Calculated properties

compound; space group; case; functional; remark; result
tetragonal YB2C2; P4/mbm; mobile holes (h⁺); r²SCAN+SOC; The undoped crystal's own electrons and holes change the coefficient by 10 μV/K or more up to 10²¹ per cm³ at 300 K, up to 10²¹ at 600 K and up to 10²¹ at 900 K, and the second set's often at heavier doping and lower temperature too. Those values, of which some even have their sign reversed, hang on the overlap, and on giving electrons and holes the same relaxation time. r2SCAN can close a real gap. HSE06 gives these bands no gap; "Seebeck coefficient α for a doping density of 1e+18/cm³ at 600 K -10 μV K⁻¹; Seebeck coefficient α for a doping density of 1e+19/cm³ at 600 K -10 μV K⁻¹; Seebeck coefficient α for a doping density of 1e+20/cm³ at 600 K -10 μV K⁻¹; Seebeck coefficient α for a doping density of 1e+21/cm³ at 600 K -11 μV K⁻¹"
rhombohedral SrMgPd2Ga4; R-3m; -; r2SCAN meta-GGA; -; "interband contribution to ε2 at 3 eV 14; interband contribution to ε2 at 5 eV 6.3"
hexagonal Y5Sn3Ge; P63/mcm; -; r2SCAN meta-GGA; -; "orbital-resolved DOS at EF for Y 4d (eV⁻¹ per Y atom) 0.60; orbital-resolved DOS at EF for Sn 5s (eV⁻¹ per Sn atom) 0.009; orbital-resolved DOS at EF for Sn 5p (eV⁻¹ per Sn atom) 0.25; orbital-resolved DOS at EF for Ge 4s (eV⁻¹ per Ge atom) 0.010; orbital-resolved DOS at EF for Ge 4p (eV⁻¹ per Ge atom) 0.37"
rhombohedral Cs4PbMg3F12; R-3m; -; HSE06 hybrid DFT; -; "theoretical smallest valence-to-conduction band separation at the same k-point 7.15 eV; theoretical Eg (with SOC) 5.99 eV; theoretical minimum direct band gap with spin-orbit coupling 6.35 eV"